Li2MnOSe in I4/mmm by r²SCAN -> unit cell volume 524.8 Å³, number of atoms in the cell 40
barium titanium oxide BaTiO3 in Cmc21 by r²SCAN -> cell volume 799.2 Å³, number of atoms in the cell 60
Cs2RbPb2Cl7 in I4/mmm by r²SCAN+rVV10 -> volume of the unit cell (24 atoms) 878.9 Å³
Mn2FeCoHfZrSi4 in P2 by r²SCAN+rVV10 -> unit cell volume 140.2 Å³, number of atoms in the cell 10
PbB2HfSe6 in R-3 by PBEsol -> cell volume V (hexagonal axes) 737.0 Å³, number of atoms in the cell 30
HfSi6C2Ge5 in R3m by MACE-MPA-0 (machine-learned potential) -> unit cell volume (hexagonal axes, 42 atoms) 800.5 Å³, volume per atom 19.06 Å³
BeNi2F9 in P1 by r²SCAN+U -> unit-cell volume (12 atoms) 127.9 Å³, volume per atom 10.66 Å³
PbRu15C64O64 in C2/m by r²SCAN+rVV10 -> unit cell volume (288 atoms) 4473 Å³
La3Ga8 in Immm by r²SCAN -> conventional cell volume (Z = 2) 486.6 Å³
ordered Sr0.5Ca0.5TiN2 in P4mm by PBEsol -> volume of the unit cell (8 atoms) 109.9 Å³, volume per atom 13.74 Å³
Ba3SrBi2O in Immm by HSE06 -> cell volume V (14 atoms) 500.9 Å³
lithium tantalum osmium germanide LiTaOsGe in F-43m by PBEsol -> cell volume 226.0 Å³, number of atoms in the cell 16
AuSbS3 in P31m by r²SCAN+rVV10 -> conventional cell volume (15 atoms) 375.5 Å³, volume per atom 25.03 Å³
Cd3STe2 in I-4m2 by r²SCAN -> volume of the unit cell 380.5 Å³, number of formula units Z 2, volume per atom 31.71 Å³
Nb3Hg2 intermetallic in I4/mmm by BEEF-vdW -> unit cell volume (10 atoms) 200.7 Å³
HfAu3 intermetallic in Pmmn by PET-OMATPES (a learned potential that was trained on r²SCAN), at its own relaxed structure and not DFT's -> unit-cell volume (Z = 2) 143.2 Å³
manganese cobalt germanide Mn2CoGe5 in P-4n2 by r²SCAN -> unit cell volume 463.4 Å³, number of formula units Z 4
HfSc3Co2 intermetallic in Fmm2 by CHGNet 0.3.0 (machine-learned potential) -> volume of the conventional unit cell (Z = 4) 440.4 Å³
Ta2V2WRu intermetallic in P4mm by r²SCAN -> cell volume (6 atoms) 91.46 Å³
Ga4N3Sb in P3m1 by r²SCAN -> unit cell volume 124.4 Å³, number of atoms in the cell 8, volume per atom 15.55 Å³
LiNbO3-type ZnSnO3 in R3c by r²SCAN -> unit cell volume (hexagonal axes, Z = 6) 337.8 Å³
Na2Ti(PO4)2 in P-3 by r²SCAN -> conventional cell volume (13 atoms) 169.3 Å³, volume per atom 13.02 Å³
CsNO3 in R32 by MS-B86bl -> volume of the unit cell (hexagonal axes, Z = 3) 392.5 Å³
sodium scandium fluoride Na3ScF6 in Ia-3 by HSE06 -> volume of the conventional unit cell 1130 Å³, number of atoms in the cell 80, volume per atom 14.12 Å³